{"formula": "Cu3MgMn4O12", "sg": "Im-3", "xc": "r2SCAN+U", "cell volume (40 atoms) [Å³]": 367.2, "volume per atom [Å³]": 9.180}
{"formula": "LaCoH6", "sg": "R-3m", "xc": "DFT-PBEsol", "cell volume (hexagonal axes, Z = 3) [Å³]": 192.8, "volume per atom [Å³]": 8.032}
{"formula": "Co2N", "sg": "Pbcn", "xc": "SevenNet-l3i5 (machine-learned potential)", "cell volume (12 atoms) [Å³]": 110.1}
{"formula": "BaCd2S3", "sg": "Immm", "xc": "DFT-PBEsol", "cell volume [Å³]": 282.3, "number of formula units Z": 2}
{"formula": "Au2BrCl", "sg": "Cmm2", "xc": "r2SCAN+rVV10", "cell volume (8 atoms) [Å³]": 208.1}
{"formula": "CoPt2Zn", "sg": "P4mm", "xc": "DFT (r2SCAN)", "cell volume (Z = 1) [Å³]": 55.58}
{"formula": "FeNiP", "sg": "P4/nmm", "xc": "DFT (r2SCAN)", "cell volume [Å³]": 68.28, "number of atoms in the cell": 6, "volume per atom [Å³]": 11.38}
{"formula": "TcPt3O6", "sg": "Cmmm", "xc": "PET-MAD-S 1.6 (machine-learned potential)", "remark": "doubtful: it relaxed to a cell whose proportions differ from the given one's by over 8%", "cell volume [Å³]": 226.3, "number of atoms in the cell": 20}
{"formula": "Sc2Ti2O7", "sg": "Fd-3m", "xc": "DFT (r2SCAN)", "cell volume (Z = 8) [Å³]": 940.7}
{"formula": "tetragonal Zr2Cu", "xc": "DFT-PBEsol", "cell volume (6 atoms) [Å³]": 112.0, "volume per atom [Å³]": 18.67}
{"formula": "LuCo3Be2", "sg": "P6/mmm", "xc": "DFT-PBE", "cell volume (6 atoms) [Å³]": 72.06, "volume per atom [Å³]": 12.01}
{"formula": "MnFePt2Ni8", "sg": "C2/m", "xc": "hybrid DFT (HSE06)", "cell volume (24 atoms) [Å³]": 296.3}
{"formula": "Ac(NO3)(OH)2", "sg": "P2_1", "xc": "r2SCAN+rVV10", "cell volume (18 atoms) [Å³]": 202.0}
{"formula": "Be8ZrTa3", "sg": "Fmmm", "xc": "SCAN+rVV10", "cell volume (Z = 4) [Å³]": 562.4, "volume per atom [Å³]": 11.72}
{"formula": "Pt2In", "sg": "P-1", "xc": "SevenNet-0 (machine-learned potential)", "cell volume [Å³]": 103.7, "number of atoms in the cell": 6}
{"formula": "BaMgGe", "sg": "P4/nmm", "xc": "hybrid DFT (HSE06)", "cell volume (6 atoms) [Å³]": 173.4, "volume per atom [Å³]": 28.90}
{"formula": "Sr2NH", "sg": "R-3m", "xc": "DFT (r2SCAN)", "cell volume (hexagonal axes) [Å³]": 237.1, "number of formula units Z": 3, "volume per atom [Å³]": 19.76}
{"formula": "DyHfF7", "sg": "P2_1", "xc": "DFT (r2SCAN)", "cell volume [Å³]": 274.9, "number of formula units Z": 2}
{"formula": "Sn3Pb3S2Te4", "sg": "Pm", "xc": "PET-OMat-S (machine-learned potential)", "cell volume (Z = 1) [Å³]": 382.8}
{"formula": "Pd4Cu3In2", "sg": "C2/m", "xc": "DFT (r2SCAN)", "cell volume (Z = 2) [Å³]": 268.5, "volume per atom [Å³]": 14.92}
{"formula": "YNi2B2C", "sg": "I4/mmm", "xc": "DFT-PBE", "cell volume [Å³]": 130.7, "number of formula units Z": 2}
{"formula": "Hg2STe", "sg": "P3m1", "xc": "SCAN", "cell volume [Å³]": 119.8, "number of atoms in the cell": 4}
{"formula": "zinc-blende AlAs", "sg": "F-43m", "xc": "PBE+D3", "cell volume [Å³]": 188.3, "number of atoms in the cell": 8}
{"formula": "GeSe2", "sg": "P63mc", "xc": "r2SCAN+rVV10", "cell volume (6 atoms) [Å³]": 137.4, "volume per atom [Å³]": 22.89}
{"formula": "Rh3Ga2S2", "sg": "R-3m", "xc": "hybrid DFT (HSE06)", "cell volume (hexagonal axes, 21 atoms) [Å³]": 331.8, "volume per atom [Å³]": 15.80}
{"formula": "orthorhombic AgInS2", "xc": "DFT (r2SCAN)", "cell volume (Z = 4) [Å³]": 393.9, "volume per atom [Å³]": 24.62}
{"formula": "FeCu2Ga", "sg": "P4/mmm", "xc": "DFT-PBEsol", "cell volume [Å³]": 47.02, "number of formula units Z": 1}
{"formula": "Mn6B2Si", "sg": "Immm", "xc": "MACE-MPA-0 (machine-learned potential)", "cell volume [Å³]": 352.4, "number of formula units Z": 4}
{"formula": "SnO2", "sg": "Pbca", "xc": "rigid-ion Morse (force field)", "cell volume [Å³]": 298.4, "number of atoms in the cell": 24}
{"formula": "NiAs-type VP", "sg": "P63/mmc", "xc": "DFT (r2SCAN)", "cell volume (4 atoms) [Å³]": 55.96}
{"formula": "Ga2AlN3", "sg": "P6_3mc", "xc": "DFT-PBEsol", "cell volume (12 atoms) [Å³]": 132.9, "volume per atom [Å³]": 11.07}
{"formula": "LiCu3SSe", "sg": "P3m1", "xc": "PET-OMAD-S (machine-learned potential)", "cell volume (Z = 1) [Å³]": 118.0}